[r2SCAN meta-GGA] orthorhombic osmium ditelluride (space group Pnnm), temp. 300 K: lattice thermal conductivity within one 100 nm grain (a) = 14 W/(m K), lattice thermal conductivity within one 100 nm grain (b) = 12 W/(m K), lattice thermal conductivity within one 100 nm grain (c) = 20 W/(m K)
[r2SCAN+rVV10] orthorhombic CsHoCoSe3 (space group Cmcm), temp. 600 K: lattice thermal conductivity within one 100 nm grain (a) = 1.2 W/(m K), lattice thermal conductivity within one 100 nm grain (b) = 0.31 W/(m K), lattice thermal conductivity within one 100 nm grain (c) = 0.62 W/(m K)